First-principles data

[PBEsol] HfMo₂VC₄ (space group #123): unit-cell volume (Z = 1) = 82.43 Å³
[r²SCAN+rVV10] Rb₁₀MnGa₃Al₆O₂₀(OH)₄ (space group #1): cell volume (Z = 1) = 714.2 Å³
[r2SCAN] Ni3Al15Ge4 (space group Im-3m): volume of the unit cell = 1470 Å³, number of atoms in the cell = 88, volume per atom = 16.70 Å³
[r2SCAN] Sr₂Ag (space group #12): unit-cell volume = 479.2 Å³, number of formula units Z = 4